Within r²SCAN, orthorhombic Ba<sub>3</sub>O<sub>2</sub>F (Immm, no. 71) is found to have a mean atomic volume of 21.2 Å^3/atom.
Within r²SCAN, tetragonal Si<sub>2</sub>BAs (I-42d, no. 122) is found to have a u<sub>rms</sub>,∥c(Si, 298 K) of 0.067 angstrom, a Si RMS displacement ⊥ c at 298 K of 0.067 angstrom, a u<sub>rms</sub>,∥c(B, 298 K) of 0.068 angstrom, a B RMS displacement ⊥ c at 298 K of 0.071 angstrom, a u<sub>rms</sub>,∥c(As, 298 K) of 0.066 angstrom and an As RMS displacement ⊥ c at 298 K of 0.064 angstrom.
Within r²SCAN, orthorhombic Mo<sub>2</sub>WPt<sub>6</sub>Cu<sub>3</sub> (Cmmm, no. 65) (under biaxial strain of -1% in the (001) plane) is found to have a lattice parameter a of 3.876 angstrom, a cell parameter along the b axis of 11.61 angstrom, a c of 7.569 angstrom, a volumetric mass density of 16.94 g/cm³, a mean nearest-neighbour (NN) spacing of 2.685 angstrom and a shortest W–neighbor distance in the first coordination shell of 2.739 angstrom.
Within HSE, a neutral O vacancy (site 2 of 2) in Sc2CoSnO6 (R3) (40-atom cell, from the pure elements) (remark: doubtful: it includes the strain energy of another functional's geometry) is found to have a defect formation energy of 5.14 eV.
Within r2SCAN+rVV10, the (10-11) surface of Ba2Zn2Bi2O (P63/mmc) (ending in half a plane of Ba over Bi) is found to have a surface energy of 0.97 J/m^2.
normal spinel Fe<sub>2</sub>TiO<sub>4</sub> was studied in r²SCAN, where its formation energy equals -2.19 eV atom⁻¹. Experiment gives it a formation enthalpy of -1497.4 kJ/mol, or -2.2171 eV/atom (ulvospinel, 298.15 K).
Within r²SCAN, zinc dissolved at low concentration in hexagonal TaB<sub>2</sub> (remark: it replaces Ta) is found to have a solution energy at the solubility limit of 1.30 eV, a change in volume on solute incorporation of -0.3 Å³ per solute atom and a strongest impurity–vacancy binding energy (vacancy on a neighbouring site) of 0.05 eV.
Within HSE, monoclinic Li<sub>2</sub>Ba<sub>2</sub>CeO<sub>5</sub> (C2/m, no. 12) is found to have a computed smallest valence-to-conduction band separation at the same k-point of 4.09 eV and a computed E<sub>g</sub>^SOC of 3.96 eV.
Within HISS, orthorhombic Mn<sub>6</sub>Co<sub>5</sub>Ni (Immm, no. 71) is found to have a computed band-gap energy of 0.00 eV.
Rb4BeH6 (Cm) was studied in r²SCAN, where its energy above hull (E<sub>hull</sub>) equals 60 meV per atom, its E<sub>coh</sub> per atom equals 2.16 eV atom⁻¹ and its volumetric mass density equals 2.50 g/cm³.
monoclinic ReMn<sub>2</sub>CuSi<sub>5</sub> (Cm, no. 8) (NM calculation) was studied in r²SCAN, where its mean atomic volume equals 11.7 Å^3/atom.
Within r²SCAN, non-crystalline As<sub>7</sub>Ge<sub>12</sub>S<sub>81</sub> (remark: a learned potential made the glass) is found to have a low-frequency dielectric constant of 5.551.
triclinic LaHfO<sub>2</sub>(AsO<sub>4</sub>) (P-1, no. 2) (NM calculation) was studied in r2SCAN+rVV10, where its formation energy equals -3.01 eV atom⁻¹.
monoclinic Zn<sub>2</sub>MoO<sub>4</sub>(SeO<sub>3</sub>) (P2<sub>1</sub>, no. 4) was studied in r²SCAN, where its effective mass of electrons equals 4.50 mₑ.
Within r²SCAN, interfacial selenium impurity on silicon lattice sites, TiSi(111) on Si(001) (impurity sheet density 1.12×10¹⁴ cm⁻²) (remark: an idealized interface; this method failed its lab check) is found to have an energy with respect to the main interfacial site when replacing Si in the silicon interior of 2.56 eV, a relative energy (Si site in the 7th atomic layer of Si vs. main interface site) of 2.48 eV, an energy for Si-site substitution in the third atomic layer of Si with respect to the main interfacial site of 1.42 eV, a ΔE vs. main interface site (Si site, atomic layer 1 of Si) of 0.99 eV, a ΔE<sub>site</sub> (Si-substitutional, at interface, main interface site = 0) of 0.00 eV and an E(Si site, 2nd TiSi atomic layer) − E(main interface site) of 0.70 eV.
Within r2SCAN+rVV10, Tl3Ho2BiTe6 (C2/m) (remark: 4f levels left out) is found to have an energy above hull (E<sub>hull</sub>) of 6 meV per atom, a volumetric mass density of 7.77 g/cm³ and a ΔE<sub>f</sub> with SOC of -0.876 eV atom⁻¹.
Within r²SCAN, orthorhombic Ca<sub>5</sub>Al<sub>2</sub>Sb<sub>6</sub> (Pbam, no. 55) is found to have a computed band-gap energy of 0.39 eV. Experimentally, it has an optical gap of 0.65 eV (Ca5Ga2As6 type, optical absorption).
Within r2SCAN+rVV10, Sr2CaBiN (P4/mmm) (at 300 K) is found to have a phonon thermal conductivity in the a direction inside one 100 nm grain of 2.6 W m⁻¹ K⁻¹, a phonon thermal conductivity in the b direction inside one 100 nm grain of 2.6 W m⁻¹ K⁻¹ and a lattice thermal conductivity along the c axis within a single 100 nm grain of 3.1 W m⁻¹ K⁻¹.
A sulfur-on-germanium antisite defect in orthorhombic Ag<sub>2</sub>GeTeS<sub>2</sub> (Imm2, no. 44) (at the chemical potential limit most favorable to the defect) was studied in r2SCAN+rVV10 with HSE06 band edges, where its defect formation energy at mid-gap equals 2.05 eV.
trigonal NaYZn<sub>2</sub>Ga<sub>2</sub> (P-3m1, no. 164) was studied in GGA-PBEsol, where its density of electronic states g(E) within roughly 0.2 eV on either side of the Fermi level equals 0.278 states/eV per atom.
Within r²SCAN, orthorhombic WRuPd (Cmcm, no. 63) is found to have a bulk modulus K of 280 GPa.
Within r²SCAN, Sr2CaTaO6 (P21/c) is found to have a computed band gap in the semiconducting spin channel of 5.15 eV.
CaPb4Te5 (C2/m) was studied in HSE, where its computed smallest valence-to-conduction band separation at the same k-point equals 1.57 eV.
Within r2SCAN+rVV10, trigonal Lu<sub>2</sub>In<sub>3</sub>P<sub>5</sub> (P3m1, no. 156) is found to have a mean atomic volume of 23.5 Å^3/atom.
Within r²SCAN, hexagonal VMoC<sub>2</sub> (P6<sub>3</sub>/mmc, no. 194) is found to have a largest local moment of 0.63 Bohr magnetons, a μ<sub>0M</sub> of 0.00 T, an unsigned degree of spin polarisation at E<sub>F</sub> of 0.00 % and an energy by which FM order is favored over the best competing order of -13 meV per magnetic atom.
Within MACE-MPA-0 (machine-learned potential), HfZrPt2Ga4 (Amm2) (at 16 GPa) (remark: without LO-TO splitting) is found to have an ω<sub>max</sub>(Γ) of 277 cm⁻¹.
ZnIn2Te2S2 (P1) was studied in r2SCAN+rVV10, where its energy above hull (E<sub>hull</sub>) equals 46 meV per atom, its E<sub>coh</sub> per atom equals 3.21 eV atom⁻¹, its volumetric mass density equals 5.12 g/cm³ and its ΔE<sub>f</sub> with SOC equals -0.615 eV atom⁻¹.
pyrochlore Dy<sub>2</sub>Sn<sub>2</sub>O<sub>7</sub> was studied in r²SCAN (remark: 4f levels left out), where its band gap pressure coefficient equals 37.2 meV/GPa, its computed derivative of the band gap with respect to ln V equals -7.08 eV, its computed slope of the minimum direct gap vs. ln(V/V<sub>0</sub>) equals -7.08 eV and its bulk modulus equals 190 GPa.
La5Cu5O13 (P4/m) was studied in r²SCAN, where its fractional change in magnetic moment per fractional change in volume equals 0.13 and its bulk modulus equals 159 GPa.
hexagonal Cr<sub>4</sub>GaGeC<sub>2</sub> (P6<sub>3</sub>/mmc, no. 194) was studied in r²SCAN, where its elastic shear modulus equals 86 GPa.
Rb3CeNb2O8 (P-3m1) was studied in r2SCAN+U shifted to the HSE06 gap, where its ordinary refractive index at 589 nm equals 1.76 and its index of refraction for c-polarized light (589 nm) equals 1.81.
CePd2Zn3 (P6/mmm, hexagonal) was studied in r²SCAN, where its mean atomic volume equals 17.7 Å^3/atom.